Calculated properties

Calculations on a-Sb58Se42 with r²SCAN+rVV10 (remark: a learned potential made the glass; its conductivities tend to be high) yield a glass-limit thermal conductivity at room temperature from Cahill's formula of 0.28 W m-1 K-1, a high-temperature k_min from the Cahill model of 0.29 W m-1 K-1, a longitudinal sound speed cL of 2.41 km s⁻¹ and a S-wave velocity of 1.33 km s⁻¹.
With r²SCAN+rVV10, we obtain for a-Si0.46C0.54 (ρ = 2.310 g/cm³) (remark: a learned potential made the glass) a glass-limit thermal conductivity at room temperature from Cahill's formula of 1.4 W m-1 K-1, a high-temperature k_min from the Cahill model of 2.1 W m-1 K-1, a longitudinal sound speed cL of 9.36 km s⁻¹ and a S-wave velocity of 6.03 km s⁻¹.
Calculations on a-Si0.46C0.14N0.13H0.27 (ρ = 2.032 g/cm³) with r²SCAN+rVV10 (remark: a learned potential made the glass) yield a glass-limit thermal conductivity at room temperature from Cahill's formula of 1.2 W m-1 K-1, a high-temperature k_min from the Cahill model of 1.5 W m-1 K-1, a longitudinal sound speed cL of 6.99 km s⁻¹ and a S-wave velocity of 4.22 km s⁻¹.
Calculations on a-HfO2-Y2O3-Al2O3-La2O3 (13.5 mol% Y2O3, 11.5 mol% Al2O3 and 10.1 mol% La2O3, balance HfO2) with r²SCAN+rVV10 (remark: a learned potential made the glass) yield a glass-limit thermal conductivity at room temperature from Cahill's formula of 0.94 W m-1 K-1, a high-temperature k_min from the Cahill model of 1.0 W m-1 K-1, a longitudinal sound speed cL of 5.03 km s⁻¹ and a S-wave velocity of 2.69 km s⁻¹.
Calculations on amorphous CaO/P2O5-doped SiO2 (15.3 mol% CaO and 9.3 mol% P2O5) with r²SCAN+rVV10 (remark: a learned potential made the glass) yield a glass-limit thermal conductivity at room temperature from Cahill's formula of 1.0 W m-1 K-1, a high-temperature k_min from the Cahill model of 1.2 W m-1 K-1, a longitudinal sound speed cL of 5.51 km s⁻¹ and a S-wave velocity of 3.29 km s⁻¹.
With r²SCAN+rVV10, we obtain for amorphous Ga2O3-doped ZnO (11.7 mol% Ga2O3) (remark: a learned potential made the glass) a glass-limit thermal conductivity at room temperature from Cahill's formula of 0.91 W m-1 K-1, a high-temperature k_min from the Cahill model of 1.0 W m-1 K-1, a longitudinal sound speed cL of 4.97 km s⁻¹ and a S-wave velocity of 2.42 km s⁻¹.
Calculations on amorphous Al60Si23Ta17 oxide with r²SCAN+rVV10 (remark: a learned potential made the glass) yield a glass-limit thermal conductivity at room temperature from Cahill's formula of 1.1 W m-1 K-1, a high-temperature k_min from the Cahill model of 1.3 W m-1 K-1, a longitudinal sound speed cL of 5.88 km s⁻¹ and a S-wave velocity of 3.34 km s⁻¹.
Calculations on a-TiO2-GeO2-HfO2-La2O3 (32.1 mol% GeO2, 26.9 mol% HfO2 and 3.6 mol% La2O3, balance TiO2) with r²SCAN+rVV10 (remark: a learned potential made the glass) yield a glass-limit thermal conductivity at room temperature from Cahill's formula of 0.94 W m-1 K-1, a high-temperature k_min from the Cahill model of 1.0 W m-1 K-1, a longitudinal sound speed cL of 4.96 km s⁻¹ and a S-wave velocity of 2.63 km s⁻¹.
Calculations on a-Te52Sb48 with r²SCAN+rVV10 (remark: a learned potential made the glass; its conductivities tend to be high) yield a glass-limit thermal conductivity at room temperature from Cahill's formula of 0.23 W m-1 K-1, a high-temperature k_min from the Cahill model of 0.24 W m-1 K-1, a longitudinal sound speed cL of 2.21 km s⁻¹ and a S-wave velocity of 1.18 km s⁻¹.
With r²SCAN+rVV10, we obtain for a-Se88Ge12 (remark: a learned potential made the glass; its conductivities tend to be high) a glass-limit thermal conductivity at room temperature from Cahill's formula of 0.22 W m-1 K-1, a high-temperature k_min from the Cahill model of 0.23 W m-1 K-1, a longitudinal sound speed cL of 1.97 km s⁻¹ and a S-wave velocity of 1.02 km s⁻¹.
Calculations on a-HfO2-ZrO2-Al2O3 (40 mol% ZrO2 and 14.3 mol% Al2O3, balance HfO2) with r²SCAN+rVV10 (remark: a learned potential made the glass) yield a glass-limit thermal conductivity at room temperature from Cahill's formula of 1.0 W m-1 K-1, a high-temperature k_min from the Cahill model of 1.1 W m-1 K-1, a longitudinal sound speed cL of 5.36 km s⁻¹ and a S-wave velocity of 2.77 km s⁻¹.
With r²SCAN+rVV10, we obtain for a-S65Sb21Te14 (remark: a learned potential made the glass; its conductivities tend to be high) a glass-limit thermal conductivity at room temperature from Cahill's formula of 0.32 W m-1 K-1, a high-temperature k_min from the Cahill model of 0.32 W m-1 K-1, a longitudinal sound speed cL of 2.54 km s⁻¹ and a S-wave velocity of 1.39 km s⁻¹.
Calculations on a-Se58Ge37Sb5 with r²SCAN+rVV10 (remark: a learned potential made the glass; its conductivities tend to be high) yield a glass-limit thermal conductivity at room temperature from Cahill's formula of 0.32 W m-1 K-1, a high-temperature k_min from the Cahill model of 0.32 W m-1 K-1, a longitudinal sound speed cL of 2.56 km s⁻¹ and a S-wave velocity of 1.42 km s⁻¹.
Calculations on amorphous Hf54La46 oxide with r²SCAN+rVV10 (remark: a learned potential made the glass) yield a glass-limit thermal conductivity at room temperature from Cahill's formula of 0.78 W m-1 K-1, a high-temperature k_min from the Cahill model of 0.85 W m-1 K-1, a longitudinal sound speed cL of 4.47 km s⁻¹ and a S-wave velocity of 2.31 km s⁻¹.
With r²SCAN+rVV10, we obtain for amorphous Si69Ba31 oxynitride with 50% N (remark: a learned potential made the glass) a glass-limit thermal conductivity at room temperature from Cahill's formula of 0.93 W m-1 K-1, a high-temperature k_min from the Cahill model of 1.1 W m-1 K-1, a longitudinal sound speed cL of 5.46 km s⁻¹ and a S-wave velocity of 3.04 km s⁻¹.
With r²SCAN+rVV10, we obtain for amorphous Ti79Al21 oxide (remark: a learned potential made the glass) a glass-limit thermal conductivity at room temperature from Cahill's formula of 1.3 W m-1 K-1, a high-temperature k_min from the Cahill model of 1.6 W m-1 K-1, a longitudinal sound speed cL of 6.90 km s⁻¹ and a S-wave velocity of 3.67 km s⁻¹.